Calculated properties

Task: estimate the r2SCAN meta-GGA result for CaW2O6 (Pmn2_1, #31).
Answer: magnetization M 0.00 Bohr magnetons per atom

Task: estimate the r2SCAN meta-GGA result for Ti3Ni7 (C2/m, #12).
Answer: imaginary dielectric function ε_2 (interband only) at 0.5 eV 43, imaginary dielectric function ε_2 (interband only) at 0.75 eV 44, imaginary dielectric function ε_2 (interband only) at 1 eV 42, imaginary dielectric function ε_2 (interband only) at 1.25 eV 34, imaginary dielectric function ε_2 (interband only) at 1.5 eV 35 and imaginary dielectric function ε_2 (interband only) at 2 eV 37

Q: What does r2SCAN meta-GGA give for La3PdPt2Pb3 (P-62m, #189)?
A: The unscreened plasma frequency is 2.66 eV, the square root of the mean-square Fermi velocity is 3.97 ×10⁵ m/s, the ρ·λ is 29.1 ×10⁻¹⁶ Ω m², the minimum unscreened plasma frequency is 2.29 eV, the ω_p,max is 3.27 eV and the figure of merit ρλ along the optimal transport axis is 19.0 ×10⁻¹⁶ Ω m².

Q: What does r2SCAN meta-GGA give for Y2CrN (R-3m) (+3% biaxial strain in the (0001) plane)?
A: The lowest zone-center optical phonon frequency (negative if imaginary) is 77.43 cm-1.

Task: estimate the r2SCAN meta-GGA result for Heusler Au2TiIn.
Answer: formation energy -0.34 eV atom⁻¹

Task: estimate the GFN1-xTB (tight binding) result for MoRu7 (Fmm2) (remark: without LO-TO splitting).
Answer: top zone-centre optical mode 199 cm-1

Q: What does r2SCAN meta-GGA give for Th2C2S (C2/c, #15)?
A: The formation energy is -1.18 eV atom⁻¹.

Q: What does r²SCAN+rVV10 give for R-3m Bi2GeTe4(0001) on Fm-3m LaN(100)?
A: The work of separation (WoS) is 0.65 J/m², the minimum interfacial distance is 2.12 Å and the interface dipole Δ is 1.63 eV.

Q: What does r2SCAN meta-GGA give for CaScO(BO3) (Pnma, #62)?
A: The E(VB) − E(VB−1) is 0.06 eV.

Task: estimate the r²SCAN with HSE06 band edges result for a Ti_Zr center in PZT 50/50 (P4mm, #99) (at the chemical potential limit most favorable to the defect) (remark: further charges may be stable).
Answer: defect formation energy at the valence band maximum (q = -1) 3.15 eV and defect formation energy at the valence band maximum (q = -2) 6.68 eV

Q: What does r²SCAN + spin-orbit coupling give for CB electrons in LaGaOSe2 (Pca2_1, #29)?
A: The absolute Seebeck coefficient S(T = 600 K) at doping level N = 1e+18 cm⁻³ is -611 μV/K, the absolute Seebeck coefficient S(T = 600 K) at doping level N = 1e+19 cm⁻³ is -413 μV/K, the absolute Seebeck coefficient S(T = 600 K) at doping level N = 1e+20 cm⁻³ is -218 μV/K and the absolute Seebeck coefficient S(T = 600 K) at doping level N = 1e+21 cm⁻³ is -71 μV/K.

Task: estimate the r²SCAN+U result for a statistically disordered mixed crystal of GdV0.125Ga0.875O3 (Pnma, #62).
Answer: average sphere-integrated spin moment magnitude per Gd atom 6.86 μ_B and average sphere-integrated spin moment magnitude per V atom 1.49 μ_B

Q: What does r2SCAN meta-GGA give for Nb3Mo2Rh (P4/mmm, #123)?
A: The resistivity–mean free path product along the worst axis is 18.5 ×10⁻¹⁶ Ω m².

Q: What does r2SCAN meta-GGA give for Ba2MnNpS6 (C2/m)?
A: The effective mass of electrons along the crystallographic b axis is 0.80 m0, the electron effective mass at 8° from the normal to the bc plane is 0.83 m0 and the electron effective mass along a direction 8° from [001] is 1.2 m0.

Task: estimate the r2SCAN meta-GGA result for Hf5Si3 (P6_3/mcm, #193).
Answer: 5d-projected electron count per Hf site in the occupied bands 3.2, Hf 5d-band center vs. E_F (occupied states) -2.29 eV, 3p-projected electron count per Si site in the occupied bands 3.0 and Si 3p-band center vs. E_F (occupied states) -3.21 eV

Task: estimate the r2SCAN meta-GGA result for silver dichromate (P-1, #2).
Answer: elastic shear modulus 14.3 GPa, tensile modulus 38.7 GPa, ν 0.35, crystallographic density D_x 4.91 g/cm3, B 36.6 GPa and universal elastic anisotropy (A_U) 2.8
Experimentally, it has a density of 4.77 g/cm³ (triclinic).

Q: What does r²SCAN+rVV10 give for a Sc2O3(100) [Ia-3]/GeAsSe(001) [Pnna] junction?
A: The work of separation (WoS) is 0.720 J/m², the minimum interfacial distance is 1.79 Å and the interface dipole Δ is -0.649 eV.

Task: estimate the r2SCAN meta-GGA result for Sn-119 Moessbauer spectrometry of Sc8RhSn2 (Immm, #71).
Answer: Sn IS vs. CaSnO3 or SnO2 1.55 mm/s, Sn quadrupole splitting 0.32 mm/s, EFG tensor eigenvalue V_zz for Sn -3.70 ×10²¹ V/m² and EFG asymmetry (Sn) 0.57

Q: What does r2SCAN meta-GGA give for potassium hydrosulfide (P2_1/m, #11)?
A: The minimum hydrogen–sulfur bond distance d_min is 1.35 Å and the minimum potassium–sulfur bond distance d_min is 3.25 Å.

Q: What does r2SCAN meta-GGA give for a neutral V vacancy in VCoB3 (Cmcm) (V-rich)?
A: The unrelaxed defect formation energy is 3.01 eV and the total magnetic moment change ΔM is 0.0 μ_B.

Q: What does r2SCAN meta-GGA give for PdAgZn2 (Fm-3m, #225)?
A: The mean atoms-in-molecules (AIM) charge on Pd is -0.59 e, the mean atoms-in-molecules (AIM) charge on Ag is -0.22 e and the mean atoms-in-molecules (AIM) charge on Zn is 0.40 e.

Q: What does HSE06 hybrid DFT give for Rb3VF6 (P-1)?
A: The calculated smallest direct gap is 3.72 eV.

Q: What does HSE06 hybrid DFT give for PdIrF6 (P-31c, #163)?
A: The calculated bandgap is 2.00 eV.

Task: estimate the r²SCAN+rVV10 result for Ba3InGa (Cmcm, #63).
Answer: V/N 41.6 Å^3/atom

Q: What does HSE06 hybrid DFT give for DyCuPb (P63mc)?
A: The electrical conductivity per relaxation time σ/τ of the undoped material at 300 K is 100 ×10¹⁸ per Ω m s, the electrical conductivity per relaxation time σ/τ of the undoped material at 600 K is 100 ×10¹⁸ per Ω m s and the electrical conductivity per relaxation time σ/τ of the undoped material at 900 K is 100 ×10¹⁸ per Ω m s.

Task: estimate the r2SCAN meta-GGA result for Nb3Co5B2 (P4/mbm, #127).
Answer: net magnetization 0.60 T and spin polarization at E_F 78 %

Q: What does r²SCAN+rVV10 shifted to the HSE06 gap give for CsCaI2Br (P4/mmm, #123)?
A: The real part of the refractive index at 589 nm with the electric field perpendicular to c is 1.86 and the refractive index for 589 nm light polarised parallel to the c-axis is 1.83.

Q: What does r²SCAN with HSE06 band edges give for a Va_Ti center in Sr2ZnTiS5 (Cmc2_1, #36) (remark: further charges may be stable; By its imaginary polar vibration the perfect crystal would distort at 0 K, and these numbers are for the undistorted form)?
A: The ZPL position for hole capture by a center of charge +1 is 0.73 eV and the Franck–Condon relaxation energy on hole trapping by the +1 charge state is 0.75 eV.

Q: What does r²SCAN+rVV10 give for Ca3Al2As4 (Pnnm)?
A: The crystallographic density D_x is 3.68 g/cm3, the decomposition energy ΔE_d (compound minus competing phases) is -28 meV per atom and the cohesion energy is 4.08 eV atom⁻¹.
In experiments on Ca3Al2As4 (C2/c), the density is 3.71 g/cm³ (X-ray density, X-ray diffraction).

Q: What does r2SCAN meta-GGA give for Tb2Mn12P7 (P-6, #174)?
A: The elastic shear modulus is 77.4 GPa, the tensile modulus is 180 GPa, the ν is 0.16, the crystallographic density D_x is 6.67 g/cm3, the B is 88.9 GPa and the universal elastic anisotropy (A_U) is 0.05.

Q: What does r2SCAN meta-GGA give for Ca3ZnGa2 (P4/mmm, #123)?
A: The imaginary dielectric function ε_2 (interband only) at 0.5 eV is 49, the imaginary dielectric function ε_2 (interband only) at 0.75 eV is 23, the imaginary dielectric function ε_2 (interband only) at 1 eV is 17, the imaginary dielectric function ε_2 (interband only) at 1.25 eV is 14, the imaginary dielectric function ε_2 (interband only) at 1.5 eV is 15 and the imaginary dielectric function ε_2 (interband only) at 2 eV is 8.5.

Task: estimate the r2SCAN meta-GGA result for Hf5RhGa2 (I4/mcm).
Answer: formation energy -0.51 eV atom⁻¹